Computed values

Compound & Space group & Method & Result \\
\hline
NbTaSc2O8 & P2 & SevenNet-l3i5 (machine-learned potential) & cell volume V 144.5 Å³; number of atoms in the cell 12 \\
Ga5P2As2Sb & Imm2 & GFN1-xTB (tight binding) & unit cell volume 486.1 Å³; number of formula units Z 2 \\
Pd2Zr4N & Fd-3m & r2SCAN & unit-cell volume 1948 Å³; number of atoms in the cell 112 \\
Zn2Cd3MgS6 & P3m1 & HSE06 & conventional cell volume 278.0 Å³; number of formula units Z 1; volume per atom 23.17 Å³ \\
diphosphorus triselenide & P-3m1 & MACE-MPA-0+D3(BJ) (machine-learned potential) & unit-cell volume (5 atoms) 105.0 Å³ \\
titanium nitride & - & SevenNet-l3i5 (machine-learned potential) & conventional cell volume 76.82 Å³; number of formula units Z 4 \\
RuLi2O4 & P4122 & r2SCAN & cell volume V 290.1 Å³; number of formula units Z 4 \\
VHf2C3 & I4/mmm & PBEsol & cell volume V (12 atoms) 133.8 Å³ \\
Pt3Ba8P & R-3m & r2SCAN+rVV10 & volume of the unit cell (hexagonal axes, Z = 3) 1649 Å³ \\
HgSb2O6 & P-31m & r2SCAN+rVV10 & volume of the unit cell (Z = 1) 117.9 Å³ \\
GaAlIn2Te2Se2 & P1 & PBEsol & conventional cell volume (8 atoms) 221.0 Å³ \\
Sc3Se2S2 & C2/m & r2SCAN+D3(BJ) & cell volume 291.7 Å³; number of atoms in the cell 14 \\
NiAgP & F-43m & PET-OMat-S (machine-learned potential) & volume of the conventional unit cell (12 atoms) 182.8 Å³ \\
calcium tungstate & P2/c & r2SCAN & unit cell volume (Z = 2) 152.5 Å³ \\
Fe5Co3Pd2 & P4/mmm & PBEsol & volume of the conventional unit cell 119.0 Å³; number of atoms in the cell 10 \\
Cu2AsO4 & P-1 & r2SCAN & volume of the conventional unit cell 353.9 Å³; number of atoms in the cell 28 \\